Simulation summary

Formula & Space group & Method & Result \\
\hline
ScAgZn4 & F-43m & r²SCAN & field gradient Vzz (Sc) 0.00 ×10²¹ V/m²; field gradient Vzz (Ag) 0.00 ×10²¹ V/m²; field gradient Vzz (Zn) -1.53 ×10²¹ V/m²; field gradient's asymmetry (Zn) 0.00; quadrupole coupling size (Zn) 4.52 MHz; highest NQR line (Zn) 1.36 MHz \\
YPt3Al5 & Pnma & r²SCAN & field gradient Vzz (Y) -5.21 ×10²¹ V/m²; field gradient's asymmetry (Y) 0.14 \\
HgIn2I8 & C2/m & r2SCAN+rVV10 & field gradient Vzz (In) 6.40 ×10²¹ V/m²; field gradient's asymmetry (In) 0.64; quadrupole coupling size (In) 119 MHz; highest NQR line (In) 19.2 MHz \\
RhSbSe & Pmn2_1 & r²SCAN & field gradient Vzz (Rh) 1.54 ×10²¹ V/m²; field gradient's asymmetry (Rh) 0.77; field gradient Vzz (Sb) 35.0 ×10²¹ V/m²; field gradient's asymmetry (Sb) 0.17; quadrupole coupling size (Sb) 459 MHz; highest NQR line (Sb) 137 MHz \\
Ti4SiN3 & P6_3/mmc & r²SCAN & field gradient Vzz (Si) -7.90 ×10²¹ V/m²; field gradient's asymmetry (Si) 0.00 \\
CrSbS4 & C2/m & r2SCAN+rVV10 & field gradient Vzz (Cr) 1.16 ×10²¹ V/m²; field gradient's asymmetry (Cr) 0.01; quadrupole coupling size (Cr) 4.21 MHz; highest NQR line (Cr) 2.10 MHz; field gradient Vzz (Sb) -6.74 ×10²¹ V/m²; field gradient's asymmetry (Sb) 0.22 \\
Cs5O2 & C2/c & r2SCAN+rVV10 & field gradient Vzz (O) -2.06 ×10²¹ V/m²; field gradient's asymmetry (O) 0.59; quadrupole coupling size (O) 1.27 MHz; highest NQR line (O) 0.360 MHz \\
BaAg2SiTeS3 & P1 & r2SCAN+rVV10 & field gradient Vzz (Te) 32.5 ×10²¹ V/m²; field gradient's asymmetry (Te) 0.97 \\
ordered AgTe1.5S0.5 & Cc & r2SCAN+rVV10 & field gradient Vzz (S) 17.5 ×10²¹ V/m²; field gradient's asymmetry (S) 0.24; quadrupole coupling size (S) 29.3 MHz; highest NQR line (S) 14.8 MHz \\
CaTiN2 & Pna2_1 & r²SCAN & field gradient Vzz (Ca) -1.39 ×10²¹ V/m²; field gradient's asymmetry (Ca) 0.89; quadrupole coupling size (Ca) 1.37 MHz; highest NQR line (Ca) 0.269 MHz; field gradient Vzz (Ti) 2.76 ×10²¹ V/m²; field gradient's asymmetry (Ti) 0.24 \\
Sc5AgAu4 & P4/mmm & r²SCAN & field gradient Vzz (Ag) 2.25 ×10²¹ V/m²; field gradient's asymmetry (Ag) 0.00 \\
Ni7Ir & Fm-3m & r²SCAN & field gradient Vzz (Ir) 0.00 ×10²¹ V/m² \\
CaMnNiP2 & I-4m2 & r²SCAN & field gradient Vzz (Ca) -0.67 ×10²¹ V/m²; field gradient's asymmetry (Ca) 0.00; quadrupole coupling size (Ca) 0.657 MHz; highest NQR line (Ca) 0.141 MHz; field gradient Vzz (Mn) 0.00 ×10²¹ V/m²; field gradient Vzz (Ni) 0.69 ×10²¹ V/m² \\
HfCoIn5 & P4/mmm & r²SCAN & field gradient Vzz (Hf) -4.10 ×10²¹ V/m²; field gradient's asymmetry (Hf) 0.00; quadrupole coupling size (Hf) 334 MHz; highest NQR line (Hf) 71.6 MHz; field gradient Vzz (Co) 0.94 ×10²¹ V/m²; field gradient's asymmetry (Co) 0.00 \\
HgZn2Br6 & C2/c & r2SCAN+rVV10 & field gradient Vzz (Zn) -1.85 ×10²¹ V/m²; field gradient's asymmetry (Zn) 0.88; quadrupole coupling size (Zn) 5.45 MHz; highest NQR line (Zn) 1.47 MHz \\
ScNi12 & I4/mmm & r²SCAN & field gradient Vzz (Sc) -0.33 ×10²¹ V/m²; field gradient's asymmetry (Sc) 0.00; quadrupole coupling size (Sc) 1.73 MHz; highest NQR line (Sc) 0.372 MHz \\
ZnF2·2H2O & C2/m & r2SCAN+rVV10 & field gradient Vzz (F) -3.80 ×10²¹ V/m²; field gradient's asymmetry (F) 0.80 \\
Ti2Ni3Pd3 & Pmmm & r²SCAN & field gradient Vzz (Ti) -0.08 ×10²¹ V/m²; field gradient's asymmetry (Ti) 0.15; quadrupole coupling size (Ti) 0.488 MHz; highest NQR line (Ti) 0.104 MHz \\
Mn2Pd8As & P4/mmm & r²SCAN & field gradient Vzz (Mn) -0.18 ×10²¹ V/m²; field gradient's asymmetry (Mn) 0.00; quadrupole coupling size (Mn) 1.41 MHz; highest NQR line (Mn) 0.423 MHz; field gradient Vzz (As) 2.20 ×10²¹ V/m²; field gradient's asymmetry (As) 0.00 \\
SrIr6Si4 & P-6m2 & r²SCAN & field gradient Vzz (Sr) -4.48 ×10²¹ V/m²; field gradient's asymmetry (Sr) 0.00; quadrupole coupling size (Sr) 33.0 MHz; highest NQR line (Sr) 5.50 MHz \\
Sn2Se2S & Immm & r2SCAN+rVV10 & field gradient Vzz (Sn) 9.58 ×10²¹ V/m²; field gradient's asymmetry (Sn) 0.04; field gradient Vzz (Se) 4.87 ×10²¹ V/m²; field gradient's asymmetry (Se) 0.12; field gradient Vzz (S) -16.7 ×10²¹ V/m²; field gradient's asymmetry (S) 0.39 \\
RbAsClF3 & P-1 & r²SCAN & field gradient Vzz (Rb) 1.14 ×10²¹ V/m²; field gradient's asymmetry (Rb) 0.41; quadrupole coupling size (Rb) 3.68 MHz; highest NQR line (Rb) 1.89 MHz; field gradient Vzz (As) -23.9 ×10²¹ V/m²; field gradient's asymmetry (As) 0.10 \\
Li2PoS3 & P2_1/c & r²SCAN & field gradient Vzz (Po) -31.8 ×10²¹ V/m²; field gradient's asymmetry (Po) 0.53 \\
CuHfSnS4 & Imma & r²SCAN & field gradient Vzz (Cu) -1.09 ×10²¹ V/m²; field gradient's asymmetry (Cu) 0.96; quadrupole coupling size (Cu) 5.82 MHz; highest NQR line (Cu) 3.33 MHz; field gradient Vzz (Hf) -8.08 ×10²¹ V/m²; field gradient's asymmetry (Hf) 0.36 \\
UIrPt4 & F-43m & r²SCAN & field gradient Vzz (U) 0.00 ×10²¹ V/m² \\
BaTiPdAs2 & I-4m2 & r²SCAN & field gradient Vzz (Ba) -5.92 ×10²¹ V/m²; field gradient's asymmetry (Ba) 0.00; quadrupole coupling size (Ba) 33.8 MHz; highest NQR line (Ba) 16.9 MHz; field gradient Vzz (Ti) 3.27 ×10²¹ V/m²; field gradient's asymmetry (Ti) 0.00 \\
CaLaCrTiO6 & Pc & r2SCAN+U & field gradient Vzz (Ca) -2.01 ×10²¹ V/m²; field gradient's asymmetry (Ca) 0.38; quadrupole coupling size (Ca) 1.98 MHz; highest NQR line (Ca) 0.418 MHz; field gradient Vzz (La) -10.1 ×10²¹ V/m²; field gradient's asymmetry (La) 0.59 \\
Y2Sc3Pd2 & C2/m & r²SCAN & field gradient Vzz (Y) -3.48 ×10²¹ V/m²; field gradient's asymmetry (Y) 0.89; field gradient Vzz (Pd) -8.99 ×10²¹ V/m²; field gradient's asymmetry (Pd) 0.77; quadrupole coupling size (Pd) 143 MHz; highest NQR line (Pd) 39.4 MHz \\
SrLuAgS3 & C2/m & r²SCAN & field gradient Vzz (Ag) -6.82 ×10²¹ V/m²; field gradient's asymmetry (Ag) 0.02; field gradient Vzz (Sr) 2.99 ×10²¹ V/m²; field gradient's asymmetry (Sr) 0.70; quadrupole coupling size (Sr) 22.0 MHz; highest NQR line (Sr) 3.52 MHz \\
RhGaSn3 & C2/m & r²SCAN & field gradient Vzz (Rh) 0.91 ×10²¹ V/m²; field gradient's asymmetry (Rh) 0.70; field gradient Vzz (Ga) 11.1 ×10²¹ V/m²; field gradient's asymmetry (Ga) 0.52; quadrupole coupling size (Ga) 46.0 MHz; highest NQR line (Ga) 24.0 MHz \\
SrPb2Sn3Te6 & C2/m & r2SCAN+rVV10 & field gradient Vzz (Sr) -0.60 ×10²¹ V/m²; field gradient's asymmetry (Sr) 0.73; quadrupole coupling size (Sr) 4.46 MHz; highest NQR line (Sr) 0.711 MHz; field gradient Vzz (Pb) -1.83 ×10²¹ V/m²; field gradient's asymmetry (Pb) 0.56 \\
Ba2ZnTeO6 & Fm-3m & r²SCAN & field gradient Vzz (Ba) 0.00 ×10²¹ V/m²; field gradient Vzz (Zn) 0.00 ×10²¹ V/m²; field gradient Vzz (Te) 0.00 ×10²¹ V/m²; field gradient Vzz (O) 13.0 ×10²¹ V/m²; field gradient's asymmetry (O) 0.00; quadrupole coupling size (O) 8.07 MHz \\